DFT results

Crystal & Method & Remark & W$_{sep}$ [J m-2] \\
\hline
Sn (110)/SnS$_2$ (0001) & r2SCAN+rVV10 & this method failed a lab check: work of separation & 0.33 \\